DFT results

Within r2SCAN+rVV10, La1 Na3 Nd2 S6 (space group C2/m) is found to have a cell volume per atom of 24 Å³ per atom. Within r2SCAN+rVV10+SOC, LaAuAl (space group P-62m) is found to have a calculated energy gap of 0.0 eV. Within r2SCAN+U shifted to the HSE06 gap, pyrochlore Yb$_{2}$Mn$_{2}$O$_{7}$ is found to have a 589 nm absorption coefficient due to k-conserving transitions of 0.00 per μm and an ideal PCE at 0.5 μm absorber thickness (direct transitions only) of 4.8 %. Ca1 Ni1 O8 Pt3 (space group R$\bar{3}$m) was studied in r2SCAN+U, where its elastic constant C$_{11}$ equals 246 GPa, its elastic constant C$_{12}$ equals 81.7 GPa, its elastic constant C$_{13}$ equals 39.1 GPa, its elastic constant C$_{33}$ equals 81.9 GPa, its elastic constant C$_{44}$ equals 26.1 GPa and its elastic constant C$_{14}$ equals -4.1 GPa. Within r2SCAN+rVV10, amorphous Si58N42 at 2.828 g/cm³ (remark: a learned potential made the glass) is found to have a Young's modulus E of 201 GPa, a mean coordination number (MCN) of 3.59, an avg. bond length of 1.924 angstrom, a formation energy per atom of -0.650 eV per atom and a hydrostatic stress (compression positive) of 0.84 GPa. Within DFT-PBEsol, Sc4In3N7 (space group I4/mmm) is found to have a calculated energy gap of 0.4 eV. Within r2SCAN+rVV10, Ca1 Ge4 Sn3 Te8 (space group Cm) is found to have a cell volume per atom of 29 Å³ per atom. Within r2SCAN+DMFT at 600 K with a fixed double counting, C1 Fe2 Zn2 (space group P$\bar{3}$m1) (double counting: fixed, bands: r2scan, kelvin: 600) is found to have a magnetic-ion share of the DMFT DOS at the gap edge where that share is smaller (0 if gapless or if a wide band sets the gap) of 0.00 %. Within DFT-r2SCAN, an Au1 Ga1(011) slab (space group Pnma) (Ga-terminated, with Au beneath) is found to have a WF of 4.4 eV. Within DFT-HSE06, IrPdSb4 (space group P21/c) is found to have a calculated energy gap of 0.0 eV. Ag3 F8 P1 (space group C222) was studied in r2SCAN and r2SCAN+rVV10, where its n$_{a}$ equals 1.583, its n (E ∥ b) equals 1.574 and its refractive index n$_{c}$ (E ∥ c) equals 1.594. Si substituting for P (next to 2 Al and 2 B) in Al3BP3As (space group Pmm2) (1 in 12) was studied in DFT-PBEsol (remark: doubtful: the moment doesn't fit the electron count, so bands are partly filled on this k-mesh), where its total spin moment m$_{s}$ of the cell equals 0.556 μ_B and its maximum spin magnetic moment on a single atom equals 0.085 μ_B. Ba1 Ge1 Se3 (space group C2/m) was studied in r2SCAN+rVV10, where its rate of change of the band gap with pressure equals -150 meV/GPa, its calculated V(dE_g/dV) equals 4.30 eV, its calculated volume deformation potential of the minimum direct band gap equals 4.30 eV and its bulk modulus (K) equals 28.7 GPa. Ge1 Na1 Nb1 O5 (space group P2$_{1}$/c) (at 600 K) was studied in DFT-r2SCAN, where its κ$_{L}$ equals 1.5 W/(m K), its isotopically pure lattice thermal conductivity equals 1.5 W/(m K), its κ$_{L}$ at 100 nm grain size equals 1.5 W/(m K), its phonon thermal diffusivity D$_{ph}$ equals 0.52 mm²/s, its C$_{V}$/V equals 2.95 MJ/(m³ K) and its heat-capacity-weighted anharmonic linewidth (% of frequency) equals 7.3. Within DFT-r2SCAN, F8 Gd1 La1 Li2 (space group I$\bar{4}$) is found to have a main component V$_{zz}$ of the EFG tensor at La of -8.61 ×10²¹ V/m², a η$_{Q}$(La) of 0.00, a La quadrupolar coupling magnitude of 42.9 MHz, a highest nuclear quadrupole resonance frequency of lanthanum of 9.19 MHz, a main component V$_{zz}$ of the EFG tensor at Gd of -5.84 ×10²¹ V/m² and a η$_{Q}$(Gd) of 0.00. Within DFT-r2SCAN, Ba2MgTaO6 (space group Fm-3m) is found to have a magnetic moment per atom of 0.1 μB per atom.